First-principles data

Q: What does r2SCAN+U give for VMoF6 [R-3]?
A: The formation energy is -3.00 eV per atom.

Q: What does r2SCAN+rVV10 give for SrAuSb [I41md]?
A: The formation energy is -0.93 eV per atom.